Calculated properties

crystal & space group & theory & result \\
\hline
La3NiGa3Ge2 & P-62m & r²SCAN & mean Bader basin volume (La) 22.6 Å³; mean Bader basin volume (Ni) 17.1 Å³; mean Bader basin volume (Ga) 20.5 Å³; mean Bader basin volume (Ge) 26.7 Å³ \\
C$_{6}$H$_{7}$N$_{3}$OS & P-1 & r²SCAN+rVV10 & mean Bader basin volume (C) 9.0 Å³; mean Bader basin volume (H) 4.1 Å³; mean Bader basin volume (O) 15.9 Å³; mean Bader basin volume (N) 12.6 Å³; mean Bader basin volume (S) 29.7 Å³ \\
PdS & P42/mmc & r²SCAN & mean Bader basin volume (Pd) 18.7 Å³; mean Bader basin volume (S) 19.0 Å³ \\
K(IF5)2(HF2) & I4/mcm & r²SCAN & mean Bader basin volume (K) 18.7 Å³; mean Bader basin volume (H) 0.9 Å³; mean Bader basin volume (I) 12.5 Å³; mean Bader basin volume (F) 16.3 Å³ \\
Y3CTe2 & Immm & r²SCAN+rVV10 & mean Bader basin volume (Y) 16.1 Å³; mean Bader basin volume (C) 24.4 Å³; mean Bader basin volume (Te) 37.5 Å³ \\
PtV$_{5}$Te$_{12}$ & Cm & r²SCAN+rVV10 & mean Bader basin volume (Pt) 20.1 Å³; mean Bader basin volume (V) 11.5 Å³; mean Bader basin volume (Te) 33.0 Å³ \\
Ba7B4S13 & C2/c & r²SCAN+rVV10 & mean Bader basin volume (Ba) 26.3 Å³; mean Bader basin volume (B) 4.3 Å³; mean Bader basin volume (S) 31.9 Å³ \\
C15H13AgN8O3 & P-1 & r²SCAN+rVV10 & mean Bader basin volume (Ag) 21.2 Å³; mean Bader basin volume (C) 10.4 Å³; mean Bader basin volume (O) 15.9 Å³; mean Bader basin volume (N) 12.3 Å³; mean Bader basin volume (H) 6.0 Å³ \\
Ca$_{2}$La$_{6}$CoRu & Fm-3m & r²SCAN & mean Bader basin volume (Ca) 29.3 Å³; mean Bader basin volume (La) 38.8 Å³; mean Bader basin volume (Co) 27.8 Å³; mean Bader basin volume (Ru) 33.4 Å³ \\
Mg$_{3}$Hf$_{2}$Ni$_{2}$ & Cmmm & r²SCAN & mean Bader basin volume (Mg) 18.1 Å³; mean Bader basin volume (Hf) 17.6 Å³; mean Bader basin volume (Ni) 21.1 Å³ \\
Ba$_{3}$PoO$_{6}$ & P2$_{1}$/c & r²SCAN & mean Bader basin volume (Ba) 24.4 Å³; mean Bader basin volume (Po) 11.8 Å³; mean Bader basin volume (O) 16.0 Å³ \\
ordered Hf$_{0.75}$Ti$_{0.25}$Sb$_{0.5}$P$_{0.5}$ & P3m1 & r²SCAN & mean Bader basin volume (Hf) 14.3 Å³; mean Bader basin volume (Ti) 10.7 Å³; mean Bader basin volume (Sb) 30.0 Å³; mean Bader basin volume (P) 22.9 Å³ \\
LaMg$_{6}$Cu$_{6}$ & Immm & r²SCAN & mean Bader basin volume (La) 24.7 Å³; mean Bader basin volume (Mg) 7.7 Å³; mean Bader basin volume (Cu) 25.0 Å³ \\
Sc3RuIn3Si2 & P-62m & r²SCAN & mean Bader basin volume (Sc) 12.2 Å³; mean Bader basin volume (Ru) 23.0 Å³; mean Bader basin volume (In) 21.0 Å³; mean Bader basin volume (Si) 26.6 Å³ \\
Rb6KO4 & P63mc & r²SCAN+rVV10 & mean Bader basin volume (Rb) 25.9 Å³; mean Bader basin volume (K) 17.7 Å³; mean Bader basin volume (O) 20.7 Å³ \\
In$_{6}$I$_{3}$BrCl$_{2}$ & C2/m & r²SCAN+rVV10 & mean Bader basin volume (In) 29.2 Å³; mean Bader basin volume (I) 45.9 Å³; mean Bader basin volume (Br) 35.3 Å³; mean Bader basin volume (Cl) 30.3 Å³ \\
Y2Fe3Al14 & P63/mmc & r²SCAN & mean Bader basin volume (Y) 15.9 Å³; mean Bader basin volume (Fe) 29.5 Å³; mean Bader basin volume (Al) 12.6 Å³ \\
CaYAu2 & Amm2 & r²SCAN & mean Bader basin volume (Ca) 13.8 Å³; mean Bader basin volume (Y) 16.9 Å³; mean Bader basin volume (Au) 33.2 Å³ \\
Dy$_{2}$ReC$_{2}$ & Pnma & r²SCAN & mean Bader basin volume (Dy) 15.9 Å³; mean Bader basin volume (Re) 22.0 Å³; mean Bader basin volume (C) 14.2 Å³ \\
MnCo$_{4}$Zn$_{2}$ & Cmmm & r²SCAN & mean Bader basin volume (Mn) 10.9 Å³; mean Bader basin volume (Co) 11.8 Å³; mean Bader basin volume (Zn) 14.5 Å³ \\
Ba$_{2}$Ag$_{3}$ZnGa$_{4}$ & P-4m2 & r²SCAN & mean Bader basin volume (Ba) 26.6 Å³; mean Bader basin volume (Ag) 24.4 Å³; mean Bader basin volume (Zn) 19.7 Å³; mean Bader basin volume (Ga) 21.4 Å³ \\
ordered CuSe$_{0.5}$S$_{0.5}$ & I-42d & r²SCAN & mean Bader basin volume (Cu) 13.3 Å³; mean Bader basin volume (Se) 25.6 Å³; mean Bader basin volume (S) 22.4 Å³ \\
V3Mn5 & Cmmm & r²SCAN & mean Bader basin volume (V) 12.3 Å³; mean Bader basin volume (Mn) 14.8 Å³ \\
YbHg$_{2}$ & P6/mmm & r²SCAN & mean Bader basin volume (Yb) 17.7 Å³; mean Bader basin volume (Hg) 27.6 Å³ \\
Fe2Ni8Pd & C2/m & r²SCAN & mean Bader basin volume (Fe) 10.3 Å³; mean Bader basin volume (Ni) 11.0 Å³; mean Bader basin volume (Pd) 14.7 Å³ \\
Sc$_{5}$GeTe$_{5}$ & C2/m & r²SCAN+rVV10 & mean Bader basin volume (Sc) 11.9 Å³; mean Bader basin volume (Ge) 33.3 Å³; mean Bader basin volume (Te) 39.1 Å³ \\
RbPaTiO$_{5}$ & C2/c & r²SCAN & mean Bader basin volume (Rb) 25.1 Å³; mean Bader basin volume (Pa) 16.1 Å³; mean Bader basin volume (Ti) 8.7 Å³; mean Bader basin volume (O) 17.8 Å³ \\
Cu3Zn13 & Amm2 & r²SCAN & mean Bader basin volume (Cu) 13.0 Å³; mean Bader basin volume (Zn) 13.5 Å³ \\
C$_{16}$H$_{24}$N$_{2}$NiO$_{14}$S$_{2}$ & P-1 & r²SCAN+rVV10 & mean Bader basin volume (N) 6.9 Å³; mean Bader basin volume (H) 3.8 Å³; mean Bader basin volume (Ni) 8.9 Å³; mean Bader basin volume (C) 9.4 Å³; mean Bader basin volume (O) 16.5 Å³; mean Bader basin volume (S) 24.5 Å³ \\
ZrAgSn & P6$_{3}$mc & r²SCAN & mean Bader basin volume (Zr) 17.0 Å³; mean Bader basin volume (Ag) 20.6 Å³; mean Bader basin volume (Sn) 24.6 Å³ \\
V$_{2}$Co$_{2}$Ir$_{2}$ZnAl & P-4m2 & r²SCAN & mean Bader basin volume (V) 9.1 Å³; mean Bader basin volume (Co) 12.4 Å³; mean Bader basin volume (Ir) 22.2 Å³; mean Bader basin volume (Zn) 10.7 Å³; mean Bader basin volume (Al) 4.8 Å³ \\
C3H10CdNO7P & Cc, #9 & r²SCAN+rVV10 & mean Bader basin volume (N) 10.1 Å³; mean Bader basin volume (H) 3.4 Å³; mean Bader basin volume (Cd) 14.9 Å³; mean Bader basin volume (C) 7.6 Å³; mean Bader basin volume (P) 3.3 Å³; mean Bader basin volume (O) 16.2 Å³ \\